First-principles data

- TiSi (P4/mmm), on the lattice of TiAl: PBEsol+DMFT γ 3.218 mJ/(mol K²)
- NaO3Ru (R-3m, rhombohedral): PBEsol+DMFT γ 9.495 mJ/(mol K²)
- FeNi2Te4 (C2/m, monoclinic), (100)-plane biaxial strain: -0.5%: PBEsol+DMFT γ 18.991 mJ/(mol K²)
- GeMnSi (Fmm2, orthorhombic): PBEsol+DMFT γ 35.58 mJ/(mol K²)
- Co6Si5Ti (Cmmm, orthorhombic): PBEsol+DMFT γ 32.04 mJ/(mol K²)
- Y2CrMoCSi2 (Cm): PBEsol+DMFT γ 7.154 mJ/(mol K²)
- FeInTi2 (110) (P4/mmm, tetragonal), 4.1 Å thick: PBEsol+DMFT γ 12.832 mJ/(mol K²)
- Mn4PAs3 (Pm): PBEsol+DMFT γ 85.12 mJ/(mol K²)
- B3V2Zr2 (C2/m, monoclinic), (010)-plane biaxial strain: -1%: PBEsol+DMFT γ 10.626 mJ/(mol K²)
- CaF2-type cobalt disilicide (CoSi2): PBEsol+DMFT γ 2.589 mJ/(mol K²); vs experiment: Sommerfeld coefficient = 3.69 mJ/(mol K²) (low-temperature specific heat)
- NiOZr3 (Cmcm, orthorhombic), (010) plane strained biaxially by +2.25%, remaining dimensions unchanged: PBEsol+DMFT γ 9.410 mJ/(mol K²)
- TiWO3 (C2/m), (100) surface, 10.4 Å film: PBEsol+DMFT γ 6.135 mJ/(mol K²)
- BNiScZn2 (P4/mmm, tetragonal): PBEsol+DMFT γ 4.720 mJ/(mol K²)
- TiZn6 (R-3m), (0001) surface, 6.9 Å film: PBEsol+DMFT γ 11.410 mJ/(mol K²)
- NiPS (010) (P21/c, monoclinic), 5.5 Å thick: PBEsol+DMFT γ 7.626 mJ/(mol K²)
- SnTi2Zn (P4/mmm, tetragonal): PBEsol+DMFT γ 13.528 mJ/(mol K²)